Task: estimate the vdW-DF-cx result for CsKI2O6 [#6] (+1.5% (001) biaxial strain, out-of-plane dimension fixed).
Answer: hole mass (harmonic mean over directions) 1.153 m_e

Task: estimate the r2SCAN+rVV10 result for C7H7BrN2O [#2].
Answer: bulk modulus 14 GPa

Q: What does DFT-r2SCAN give for Fe2Co3Si [P-3m1]?
A: The net moment is 1.82 μB per atom.

Task: estimate the DFT-r2SCAN result for Ti2V2Al3 [Cmmm].
Answer: reflectance (450 nm) 51 %, reflectance (550 nm) 56 %, reflectance (633 nm) 58 % and reflectance (650 nm) 58 %

Task: estimate the DFT-r2SCAN result for Hf5In3 [#123].
Answer: permittivity at 633 nm (ε1) 6.2 and permittivity at 633 nm (ε2) 24

Q: What does DFT (LDA) give for Zn3As2 [P-3m1] (on the lattice of Zn3Sb2)?
A: The density of states within about 0.2 eV of the Fermi level is 0.256 states/eV per atom.

Task: estimate the DFT-r2SCAN result for La2MgZrO6 [#14].
Answer: volume 13.3 Å³ per atom

Q: What does DFT-r2SCAN give for MgTi5Al4 [#83]?
A: The density is 3.67 g/cm³, the energy above competing phases is 56 meV/atom, the cohesive energy is 4.26 eV/atom and the states at Fermi level is 0.44 per eV per atom.

Q: What does DFT-r2SCAN give for Mg2ZrO4 [#12]?
A: The density is 3.76 g/cm³, the energy above competing phases is 98 meV/atom and the cohesive energy is 6.13 eV/atom.

Q: What does DFT-r2SCAN give for Pd8AgSi2 [#71]?
A: The reflectance (450 nm) is 56 %, the reflectance (550 nm) is 62 %, the reflectance (633 nm) is 65 % and the reflectance (650 nm) is 65 %.

Task: estimate the DFT-HSE06 result for KMgAsO4 [#82].
Answer: computed band gap 5.81 eV

Task: estimate the DFT-r2SCAN result for YSc4Ag5 [P4/mmm].
Answer: resistivity times mean free path along worst axis 18.9 ×10⁻¹⁶ Ω m²

Q: What does DD-RSH-CAM give for a P-site vacancy in Zn2Ge2AsP3 [#5] (2b (0, 0.76, 0.5))?
A: The transition level above valence band (+1/0) is 0.47 eV, the transition level below conduction band (+1/0) is 1.32 eV, the transition level above valence band (0/-1) is 0.69 eV and the transition level below conduction band (0/-1) is 1.10 eV.

Q: What does MACE-MPA-0 (machine-learned potential) give for a neutral Cu interstitial in Pb7S5SeTe [Cm] (42-atom cell, from the pure elements)?
A: The defect formation energy is 0.66 eV.

Task: estimate the r2SCAN shifted to the HSE06 gap result for CaTh(PO4)2 [#2].
Answer: onset of direct absorption at 1 per μm 7.00 eV, computed onset above band gap 0.03 eV, onset of direct absorption at 10 per μm 7.30 eV, direct absorption at 589 nm 0.00 per μm and efficiency of an ideal solar cell 0.5 μm thick by direct absorption 0.0 %

Task: estimate the DFT-r2SCAN result for La3NiGe2 [#62].
Answer: elastic constant (C44) 40.1 GPa, elastic constant (C55) 33.8 GPa and elastic constant (C66) 32.6 GPa